First-principles data

Formula & Space group & Method & Result \\
\hline
Cs$_{4}$SrH$_{6}$ & R-3c, #167 & r2SCAN+rVV10 & electron occupation of the 5p subshell per cesium atom 6.0; mean energy of the filled cesium 5p states measured from the valence band edge -8.07 eV; electron occupation of the 1s subshell per hydrogen atom 1.6; mean energy of the filled hydrogen 1s states measured from the valence band edge -0.62 eV \\
Zr$_{12}$ZnIn$_{3}$ & P4/mmm, #123 & r2SCAN & electron occupation of the 4d subshell per zirconium atom 3.1; Zr 4d-band center vs. E$_{F}$ (occupied states) -1.38 eV; electron occupation of the 3d subshell per zinc atom 9.9; Zn 3d-band center vs. E$_{F}$ (occupied states) -6.76 eV; electron occupation of the 5s subshell per indium atom 1.1; In 5s-band center vs. E$_{F}$ (occupied states) -6.28 eV \\